| Crystal | Symmetry | Case | Method | Result |
|---|---|---|---|---|
| tetragonal TlInTe2 | I4/mcm | Te 3d5/2 | HSE06 | VBM-referenced binding energy (BE) 569.13 eV |
| SnGeTe2 | Pm | Sn 3d, reference: white tin, in space group 141 | r2SCAN | VBM-referenced binding energy (BE) 485.76 eV; core-level binding energy shift 0.86 eV; initial-state CLS 0.45 eV; screening contribution to the core-level shift 0.41 eV |
| La(CN2)F | Cmcm | F 1s | HSE06 | VBM-referenced binding energy (BE) 681.54 eV |
| Ba3Lu4O9 | R3 | Lu 4d5/2 | HSE06 | VBM-referenced binding energy (BE) 187.47 eV |
| chalcopyrite CuGaS2 | I-42d | Ga 2p, reference: gallium, in space group 64 | r2SCAN | VBM-referenced binding energy (BE) 1117.57 eV; core-level binding energy shift 1.17 eV; initial-state CLS 0.28 eV; screening contribution to the core-level shift 0.88 eV |
| Ga3AlN4 | Cm | Al 2p, reference: aluminium, in space group 225 | r2SCAN | VBM-referenced binding energy (BE) 71.79 eV; core-level binding energy shift -0.91 eV; initial-state CLS -2.65 eV; screening contribution to the core-level shift 1.74 eV |